formula	symmetry	method	result
B1 BaTe	-	DFT-HSE06	unit cell volume (Z = 4) 350.0 Å³
Ta2FeSi2	P4/mbm	PET-OMat-S (machine-learned potential)	unit cell volume (Z = 2) 143.0 Å³